Simulation summary

formula  symmetry  case  method  result
SmOF  R-3m  interstitial H, in the growth that favours it most  r²SCAN with HSE06 band edges  midgap formation energy 1.41 eV
AgAuN2O6  #3  8 GPa  DFT-LDA  hole conductivity effective mass (directional harmonic mean) 1.338 mₑ
cubic GaSb(100) with a monoclinic Co2Al9(001) overlayer  -  -  r²SCAN+rVV10  minimum distance across the interface d_min 2.36 Å; dipole-induced potential shift at the interface -0.59 eV
YbNi4Au(110) surface  #216  outermost layer a half-occupied layer of Ni, subsurface YbNi2Au  r2SCAN meta-GGA  m_loc of the uppermost Ni sites 0.69 μ_B; m_loc of the uppermost Yb sites 0.35 μ_B
MgO  Fm-3m  F on O's site next to Ga on Mg's site  HSE06 hybrid DFT  association energy for F(O)• + Ga(Mg)• -> (F(O)-Ga(Mg))•• (positive = bound) -0.58 eV; association energy for F(O)• + Ga(Mg)′ -> (F(O)-Ga(Mg))× (positive = bound) 1.40 eV
Ti4AlC3  #194  -  r2SCAN meta-GGA  real part of the dielectric function at 633 nm 7.0; imaginary relative permittivity (2nk) at 633 nm 23
Sr3MgPtO6  #167  N dopant on an O site  r²SCAN with HSE06 band edges  free-to-bound emission linewidth at 300 K (electron capture in charge state 0) 0.55 eV
Sr2Pt3Al4Ge  #115  -  r2SCAN meta-GGA  unscreened intraband plasma energy 4.73 eV; minimum principal-axis bare plasma energy ħω_p,min 2.13 eV; lowest plasmon energy 14.05 eV; plasmonic FOM (−Re ε/Im ε) at 633 nm 0.54; solar energy absorption of an opaque layer 33 %; luminous transmittance T_lum for a 10 nm thin film 27 %